First-principles data

Formula & Symmetry & Functional & Result \\
\hline
LaAg4Al8 & I4/mmm, No. 139 & r²SCAN & 5d-projected electron count per La site in the occupied bands 2.6; barycentre of the filled part of the La 5d band referenced to the Fermi energy -2.59 eV; 4f-projected electron count per La site in the occupied bands 0.2; barycentre of the filled part of the La 4f band referenced to the Fermi energy -1.63 eV; 4d-projected electron count per Ag site in the occupied bands 9.7; barycentre of the filled part of the Ag 4d band referenced to the Fermi energy -6.37 eV \\
Tl2HgNpI6 & R3, No. 146 & r2SCAN+U & 6s-projected electron count per Tl site in the occupied bands 2.0; barycentre of the filled part of the Tl 6s band referenced to the valence band edge Ev -4.06 eV; 6p-projected electron count per Tl site in the occupied bands 0.9; 5d-projected electron count per Hg site in the occupied bands 10; barycentre of the filled part of the Hg 5d band referenced to the valence band edge Ev -4.29 eV; 6d-projected electron count per Np site in the occupied bands 2.3 \\
ScCu2AgGa2 & P-3m1, No. 164 & r²SCAN & 3d-projected electron count per Sc site in the occupied bands 2.0; barycentre of the filled part of the Sc 3d band referenced to the Fermi energy -2.08 eV; 3d-projected electron count per Cu site in the occupied bands 9.7; barycentre of the filled part of the Cu 3d band referenced to the Fermi energy -3.32 eV; 4d-projected electron count per Ag site in the occupied bands 9.7; barycentre of the filled part of the Ag 4d band referenced to the Fermi energy -5.39 eV \\
MgPt3B & R-3m, No. 166 & r²SCAN & 5d-projected electron count per Pt site in the occupied bands 9.0; barycentre of the filled part of the Pt 5d band referenced to the Fermi energy -3.97 eV; 2p-projected electron count per B site in the occupied bands 2.5; barycentre of the filled part of the B 2p band referenced to the Fermi energy -5.72 eV \\
BaTa4S8 & P-1, No. 2 & r2SCAN+rVV10 & 5p-projected electron count per Ba site in the occupied bands 6.0; barycentre of the filled part of the Ba 5p band referenced to the Fermi energy -13.98 eV; 5d-projected electron count per Ta site in the occupied bands 3.9; 3p-projected electron count per S site in the occupied bands 4.5; barycentre of the filled part of the S 3p band referenced to the Fermi energy -3.83 eV \\
ordered BaIn1.5Ga2Al0.5 & P-4m2, No. 115 & r²SCAN & 4s-projected electron count per Ga site in the occupied bands 1.2; barycentre of the filled part of the Ga 4s band referenced to the Fermi energy -6.35 eV; 4p-projected electron count per Ga site in the occupied bands 2.4; barycentre of the filled part of the Ga 4p band referenced to the Fermi energy -2.92 eV; 3p-projected electron count per Al site in the occupied bands 2.0; barycentre of the filled part of the Al 3p band referenced to the Fermi energy -3.30 eV \\
Na2Mg3H8 & C2/m, No. 12 & r²SCAN & 1s-projected electron count per H site in the occupied bands 1.7; barycentre of the filled part of the H 1s band referenced to the valence band edge Ev -1.57 eV \\
TiGaAl & I4_1/amd, No. 141 & r²SCAN & 3d-projected electron count per Ti site in the occupied bands 3.1; barycentre of the filled part of the Ti 3d band referenced to the Fermi energy -1.79 eV; 4s-projected electron count per Ga site in the occupied bands 1.1; barycentre of the filled part of the Ga 4s band referenced to the Fermi energy -6.86 eV; 4p-projected electron count per Ga site in the occupied bands 2.2; barycentre of the filled part of the Ga 4p band referenced to the Fermi energy -4.06 eV \\
HfCu7Al5 & Imm2, No. 44 & r²SCAN & 5d-projected electron count per Hf site in the occupied bands 3.3; barycentre of the filled part of the Hf 5d band referenced to the Fermi energy -2.32 eV; 3d-projected electron count per Cu site in the occupied bands 9.7; barycentre of the filled part of the Cu 3d band referenced to the Fermi energy -3.62 eV; 3p-projected electron count per Al site in the occupied bands 2.5; barycentre of the filled part of the Al 3p band referenced to the Fermi energy -3.96 eV \\
C8H10K4O13 & C2, No. 5 & r2SCAN+rVV10 & 3p-projected electron count per K site in the occupied bands 6.0; barycentre of the filled part of the K 3p band referenced to the valence band edge Ev -11.46 eV; 1s-projected electron count per H site in the occupied bands 0.5; barycentre of the filled part of the H 1s band referenced to the valence band edge Ev -6.05 eV; 2p-projected electron count per C site in the occupied bands 2.2; barycentre of the filled part of the C 2p band referenced to the valence band edge Ev -5.69 eV \\
Li2InSbI6 & R-3, No. 148 & r2SCAN+rVV10 & 5s-projected electron count per In site in the occupied bands 1.9; barycentre of the filled part of the In 5s band referenced to the valence band edge Ev -3.26 eV; 5p-projected electron count per In site in the occupied bands 1.0; 5s-projected electron count per Sb site in the occupied bands 2.0; barycentre of the filled part of the Sb 5s band referenced to the valence band edge Ev -8.98 eV; 5p-projected electron count per Sb site in the occupied bands 2.4 \\
Sr2PdIn3 & Cm, No. 8 & r²SCAN & 4d-projected electron count per Pd site in the occupied bands 9.5; barycentre of the filled part of the Pd 4d band referenced to the Fermi energy -2.76 eV; 5s-projected electron count per In site in the occupied bands 1.3; barycentre of the filled part of the In 5s band referenced to the Fermi energy -5.47 eV; 5p-projected electron count per In site in the occupied bands 2.5; barycentre of the filled part of the In 5p band referenced to the Fermi energy -2.11 eV \\
Ba2ScPd4Sn3 & P-4m2 & r²SCAN & 5p-projected electron count per Ba site in the occupied bands 6.0; barycentre of the filled part of the Ba 5p band referenced to the Fermi energy -13.49 eV; 3d-projected electron count per Sc site in the occupied bands 1.7; barycentre of the filled part of the Sc 3d band referenced to the Fermi energy -1.98 eV; 4d-projected electron count per Pd site in the occupied bands 9.4; barycentre of the filled part of the Pd 4d band referenced to the Fermi energy -3.19 eV \\
Ba8PdAgAu2 & P2/m & r²SCAN & 5d-projected electron count per Au site in the occupied bands 9.8; barycentre of the filled part of the Au 5d band referenced to the Fermi energy -4.89 eV \\
PdSiSe3 & C2/m & r2SCAN+rVV10 & 4d-projected electron count per Pd site in the occupied bands 9.0; barycentre of the filled part of the Pd 4d band referenced to the valence band edge Ev -2.24 eV; 3p-projected electron count per Si site in the occupied bands 2.3; 4p-projected electron count per Se site in the occupied bands 4.4; barycentre of the filled part of the Se 4p band referenced to the valence band edge Ev -2.88 eV \\
Ca3Ag3P & Cmcm & r²SCAN & 4d-projected electron count per Ag site in the occupied bands 9.9; barycentre of the filled part of the Ag 4d band referenced to the Fermi energy -4.88 eV; 3p-projected electron count per P site in the occupied bands 5.0; barycentre of the filled part of the P 3p band referenced to the Fermi energy -2.50 eV \\
InW2O2F6 & Cm & r2SCAN+U & 2p-projected electron count per O site in the occupied bands 4.8; barycentre of the filled part of the O 2p band referenced to the Fermi energy -5.29 eV; 2p-projected electron count per F site in the occupied bands 5.5; barycentre of the filled part of the F 2p band referenced to the Fermi energy -6.06 eV \\
ErCo4B4 & P4_2/nmc, No. 137 & r²SCAN & 5d-projected electron count per Er site in the occupied bands 2.2; barycentre of the filled part of the Er 5d band referenced to the Fermi energy -3.90 eV; 3d-projected electron count per Co site in the occupied bands 7.8; barycentre of the filled part of the Co 3d band referenced to the Fermi energy -2.47 eV; 2p-projected electron count per B site in the occupied bands 2.6; barycentre of the filled part of the B 2p band referenced to the Fermi energy -4.63 eV \\
Ba(AsF6)F & P-1, No. 2 & r²SCAN & 5p-projected electron count per Ba site in the occupied bands 5.9; barycentre of the filled part of the Ba 5p band referenced to the valence band edge Ev -9.00 eV; 4s-projected electron count per As site in the occupied bands 0.6; barycentre of the filled part of the As 4s band referenced to the valence band edge Ev -10.10 eV; 4p-projected electron count per As site in the occupied bands 0.9; barycentre of the filled part of the As 4p band referenced to the valence band edge Ev -6.21 eV \\
Fe2PdBr6Cl2 & P-3, No. 147 & r2SCAN+U+rVV10 & 3p-projected electron count per Cl site in the occupied bands 5.5; barycentre of the filled part of the Cl 3p band referenced to the valence band edge Ev -1.96 eV \\
LaNiAl5 & P4/mmm, No. 123 & r²SCAN & 5d-projected electron count per La site in the occupied bands 3.0; barycentre of the filled part of the La 5d band referenced to the Fermi energy -2.63 eV; 4f-projected electron count per La site in the occupied bands 0.2; barycentre of the filled part of the La 4f band referenced to the Fermi energy -1.60 eV; 3d-projected electron count per Ni site in the occupied bands 8.9; barycentre of the filled part of the Ni 3d band referenced to the Fermi energy -2.68 eV \\
AlPNCl5 & P-1, No. 2 & r2SCAN+rVV10 & 3p-projected electron count per Al site in the occupied bands 0.9; barycentre of the filled part of the Al 3p band referenced to the valence band edge Ev -2.62 eV; 3p-projected electron count per P site in the occupied bands 1.5; barycentre of the filled part of the P 3p band referenced to the valence band edge Ev -5.57 eV; 2p-projected electron count per N site in the occupied bands 4.5; barycentre of the filled part of the N 2p band referenced to the valence band edge Ev -2.73 eV \\
Ni2PtZn & P4/mmm & r²SCAN & 3d-projected electron count per Ni site in the occupied bands 8.9; barycentre of the filled part of the Ni 3d band referenced to the Fermi energy -1.72 eV; 5d-projected electron count per Pt site in the occupied bands 9.2; barycentre of the filled part of the Pt 5d band referenced to the Fermi energy -3.65 eV; 3d-projected electron count per Zn site in the occupied bands 10; barycentre of the filled part of the Zn 3d band referenced to the Fermi energy -7.28 eV \\
Na2MgGeSe4 & I-42m, No. 121 & r²SCAN & 4s-projected electron count per Ge site in the occupied bands 1.3; barycentre of the filled part of the Ge 4s band referenced to the valence band edge Ev -9.15 eV; 4p-projected electron count per Ge site in the occupied bands 2.3; 4p-projected electron count per Se site in the occupied bands 4.9; barycentre of the filled part of the Se 4p band referenced to the valence band edge Ev -1.83 eV \\